Q: What does TPSS give for MgZrNi2 in P4/mmm, no. 123?
A: The cell volume is 62.00 Å³, the number of formula units Z is 1 and the volume per atom is 15.50 Å³.

Task: estimate the r2SCAN+rVV10 result for LiLaBiSb in Cmcm, no. 63.
Answer: cell volume (16 atoms) 441.9 Å³

Task: estimate the r²SCAN result for Cs2ZnO2 in I4/mmm, no. 139.
Answer: cell volume (Z = 2) 268.2 Å³ and volume per atom 26.82 Å³

Task: estimate the PET-MAD-S 1.6 (machine-learned potential) result for Ta4Nb3 in P6/mmm.
Answer: cell volume (7 atoms) 128.8 Å³

Task: estimate the r2SCAN+U result for Sn8W8O33 in P1, no. 1.
Answer: cell volume 666.4 Å³ and number of atoms in the cell 49

Task: estimate the PET-OMat-S (machine-learned potential) result for ordered Hf0.5Zr0.5O2 in P4/mmm, no. 123.
Answer: cell volume 66.12 Å³, number of atoms in the cell 6 and volume per atom 11.02 Å³

Task: estimate the GGA-PBEsol result for YScN2 in P-4m2, no. 115.
Answer: cell volume (Z = 1) 63.66 Å³

Task: estimate the PET-OMat-S (machine-learned potential) result for CaMgGe in P-62m, no. 189.
Answer: cell volume 210.2 Å³ and number of formula units Z 3

Task: estimate the r²SCAN result for Mn3Al2B in P4_132, no. 213.
Answer: cell volume (Z = 4) 289.2 Å³

Task: estimate the MACE-MPA-0 (machine-learned potential) result for strontium hafnate (SrHfO3) in Imma, no. 74.
Answer: cell volume (20 atoms) 278.8 Å³

Task: estimate the DFT-LDA result for ScBN2 in P-6m2, no. 187.
Answer: cell volume 57.13 Å³ and number of atoms in the cell 4

Q: What does MS-B86bl give for Ir10NiPt in I4/mmm, no. 139?
A: The cell volume (24 atoms) is 331.0 Å³ and the volume per atom is 13.79 Å³.